At the PET-MAD-S 1.6 (machine-learned potential) level, GeMoSi3W (Amm2) shows a cell volume (12 atoms) of 164.6 Å³ and a volume per atom of 13.71 Å³.